Crystal  Symmetry  Method  Volume of the unit cell (Z = 2) [Å³]  Volume per atom [Å³]
Cd2HO5P  No. 2  r2SCAN meta-GGA  236.7  13.15